Task: estimate the r²SCAN+rVV10 result for RbAgGa2Cl8 (space group P-3).
Answer: E above hull 0.0 meV/atom, E$_{coh}$ 3.21 eV atom⁻¹ and mass per unit volume 3.23 g/cm3

Q: What does r²SCAN+rVV10 give for Cs3Ge2I4Cl3 (space group Imm2)?
A: The enthalpy of formation is -1.32 eV atom⁻¹.